Q: What does r2SCAN + SOC give for valence-band holes in tetragonal Ga4 Sb2 Sn1 Te1 in I-42m, no. 121 (remark: The undoped crystal's own electrons and holes change the coefficient by 10 μV/K or more up to 10¹⁸ per cm³ at 600 K and up to 10¹⁹ at 900 K, and the second set's often at heavier doping and lower temperature too. Those values, of which some even have their sign reversed, hang on the gap, and on giving electrons and holes the same relaxation time. r2SCAN usually makes a gap too narrow. HSE06 gives these bands a gap of 0.63 eV)?
A: The Seebeck coefficient S at T = 600 K and doping concentration 1e+18 cm⁻³ is 175 μV/K, the Seebeck coefficient S at T = 600 K and doping concentration 1e+19 cm⁻³ is 298 μV/K, the Seebeck coefficient S at T = 600 K and doping concentration 1e+20 cm⁻³ is 138 μV/K and the Seebeck coefficient S at T = 600 K and doping concentration 1e+21 cm⁻³ is 57 μV/K.

Q: What does r2SCAN + SOC give for electrons as charge carriers in monoclinic Bi1 Ir1 P1 in P2_1/c, no. 14 (remark: The undoped crystal's own electrons and holes change the coefficient by 10 μV/K or more up to 10¹⁸ per cm³ at 300 K, up to 10¹⁹ at 600 K and up to 10²⁰ at 900 K, and the second set's often at heavier doping and lower temperature too. Those values, of which some even have their sign reversed, hang on the gap, and on giving electrons and holes the same relaxation time. r2SCAN usually makes a gap too narrow. HSE06 gives these bands a gap of 0.44 eV)?
A: The Seebeck coefficient S at T = 600 K and doping concentration 1e+18 cm⁻³ is 3 μV/K, the Seebeck coefficient S at T = 600 K and doping concentration 1e+19 cm⁻³ is -139 μV/K, the Seebeck coefficient S at T = 600 K and doping concentration 1e+20 cm⁻³ is -187 μV/K and the Seebeck coefficient S at T = 600 K and doping concentration 1e+21 cm⁻³ is -72 μV/K.

Q: What does HSE06 + SOC give for electrons as charge carriers in rhombohedral K3 Sb1 Se4 in R3c, no. 161?
A: The Seebeck coefficient S at T = 600 K and doping concentration 1e+18 cm⁻³ is -543 μV/K, the Seebeck coefficient S at T = 600 K and doping concentration 1e+19 cm⁻³ is -347 μV/K, the Seebeck coefficient S at T = 600 K and doping concentration 1e+20 cm⁻³ is -170 μV/K and the Seebeck coefficient S at T = 600 K and doping concentration 1e+21 cm⁻³ is -66 μV/K.

Task: estimate the r2SCAN + SOC result for valence-band holes in orthorhombic Ba3 O1 Sb2 in Pbam, no. 55 (remark: The undoped crystal's own electrons and holes change the coefficient by 10 μV/K or more up to 10¹⁸ per cm³ at 600 K and up to 10¹⁹ at 900 K, and the second set's often at heavier doping and lower temperature too. Those values, of which some even have their sign reversed, hang on the gap, and on giving electrons and holes the same relaxation time. r2SCAN usually makes a gap too narrow. HSE06 gives these bands a gap of 0.90 eV).
Answer: Seebeck coefficient S at T = 600 K and doping concentration 1e+18 cm⁻³ 437 μV/K, Seebeck coefficient S at T = 600 K and doping concentration 1e+19 cm⁻³ 443 μV/K, Seebeck coefficient S at T = 600 K and doping concentration 1e+20 cm⁻³ 254 μV/K and Seebeck coefficient S at T = 600 K and doping concentration 1e+21 cm⁻³ 86 μV/K

Q: What does r2SCAN + SOC give for valence-band holes in monoclinic La1 S6 Sc3 in P2_1/m, no. 11 (remark: The undoped crystal's own electrons and holes change the coefficient by 10 μV/K or more up to 10¹⁸ per cm³ at 900 K, and the second set's often at heavier doping and lower temperature too. Those values hang on the gap, and on giving electrons and holes the same relaxation time. r2SCAN usually makes a gap too narrow. HSE06 gives these bands a gap of 1.45 eV)?
A: The Seebeck coefficient S at T = 600 K and doping concentration 1e+18 cm⁻³ is 536 μV/K, the Seebeck coefficient S at T = 600 K and doping concentration 1e+19 cm⁻³ is 339 μV/K, the Seebeck coefficient S at T = 600 K and doping concentration 1e+20 cm⁻³ is 155 μV/K and the Seebeck coefficient S at T = 600 K and doping concentration 1e+21 cm⁻³ is 27 μV/K.